We ran HISS on tetragonal Hf3ZrZn2In2 (space group No. 107) and found that its volume of the unit cell is 317.2 Å³, its number of atoms in the cell is 16 and its volume per atom is 19.82 Å³. We ran r2SCAN on monoclinic PdAgAu2Sn6 (space group No. 14) and found that its conventional cell volume is 462.2 Å³ and its number of atoms in the cell is 20. When tetragonal Sr2LaPt (space group No. 129) is calculated with r2SCAN, the unit-cell volume (Z = 2) is 332.2 Å³. When Sc2VMoC4 (space group P-6m2) is calculated with r2SCAN, the cell volume V is 86.96 Å³ and the number of atoms in the cell is 8. We ran r2SCAN on tetragonal Y2NiSb2 (space group No. 115) and found that its unit cell volume is 123.7 Å³ and its number of formula units Z is 1. When tetragonal CuCoSe2 (space group No. 115) is calculated with rVV10 (remark: not the ground state), the volume of the conventional unit cell is 78.61 Å³ and the number of formula units Z is 1. When cubic HfTa3C4 (space group No. 221) is calculated with PBE, the cell volume is 92.12 Å³ and the number of atoms in the cell is 8. When tetragonal Zr3Ni4Sb4 (space group No. 121) is calculated with r2SCAN, the cell volume (22 atoms) is 442.4 Å³ and the volume per atom is 20.11 Å³.